First-principles data

C₁₈H₁₆FNO₂ (space group P2₁) by r2SCAN+rVV10 -> E(VB) − E(VB−1) 0.00 eV
BaMgBiF (space group P4/nmm), vacant Mg site, defect formation energy minimized over growth conditions by r2SCAN+rVV10 with HSE06 band edges (remark: further charges may be stable) -> formation energy in the +2 charge state with the Fermi level at the valence band maximum 1.69 eV, formation energy in the -2 charge state with the Fermi level at the valence band maximum 2.53 eV
glassy Ge-Se-As (37 at.% Se and 24 at.% As, balance Ge) by r2SCAN with HSE06's shift (remark: a learned potential made the glass) -> n(1550 nm) 3.919
argyrodite-type Ag₇TaS₆ (space group Pc) by hybrid DFT (HSE06) -> theoretical lowest direct bandgap 1.69 eV, theoretical band-gap energy (incl. SOC) 1.68 eV
Ba₆ZnRu₂O₁₂ (space group C2/m), at 300 kelvin by DFT (r2SCAN) -> a-axis phonon thermal conductivity κ_ph 3.5 W m⁻¹ K⁻¹, b-direction phonon thermal conductivity k_ph 4.0 W m⁻¹ K⁻¹, LTC along the c-axis 3.8 W m⁻¹ K⁻¹
hexagonal Co₂Ge by DFT (r2SCAN) -> net magnetic moment μ 0.00 μB/atom
Li₂Ga₂TiGeO₈ (space group P222₁) by DFT (r2SCAN) -> bulk modulus K 167 GPa
rock-salt ScS by DFT (r2SCAN) -> average imaginary part of the interband relative permittivity (800–2500 nm) 1.6
Pt₅Ag (space group P6̄2m) by DFT-LDA -> D(E) averaged from about 0.2 eV below to about 0.2 eV above E_F 1.595 states/eV per atom
ordered NaBa₀.₅Sr₀.₅Sb (space group P4̄m2), lattice fixed to that of Na₂BaSrAs₂ by hybrid DFT (HSE06) -> lowest optical-branch frequency at the BZ center (negative for an imaginary mode) 57.27 1/cm
BFCl₂ (space group Cmcm) by PET-OMat-S+D3(BJ) (machine-learned potential) -> lowest optical-branch frequency at the BZ center (negative for an imaginary mode) 35.47 1/cm
BaAgO2 (space group P4/mmm) by DFT (r2SCAN) -> luminous transmittance T_lum for a 10 nm thin film 89 %, hyperbolic window width 1.75 eV, average imaginary part of the interband relative permittivity (800–2500 nm) 0.30
Rb₂NaGaI₄ (space group P2/m) by r2SCAN+rVV10 -> effective mass of electrons along the crystallographic b axis 0.33 m₀, m_e* (8° from a*) 0.61 m₀, electron effective mass in a direction tilted 8 degrees from the c axis 2.4 m₀
half-Heusler MgAuSn by DFT (PBEsol) -> lowest optical-branch frequency at the BZ center (negative for an imaginary mode) 133.6 1/cm
Be3Hg3SeTe5 (space group P3m1) by MN12-SX -> theoretical direct band gap 0.401 eV
La₂LuS₃ (space group P3̄m1) by DFT (r2SCAN) -> ħω_p (intraband, unscreened) 5.26 eV, lowest of the three principal unscreened plasma energies 5.10 eV, lowest plasmon excitation energy 12.46 eV, plasmonic quality factor −ε_1/ε_2 at 633 nm 1.6, solar absorptance of an opaque sample 33 %, luminous transmittance T_lum for a 10 nm thin film 74 %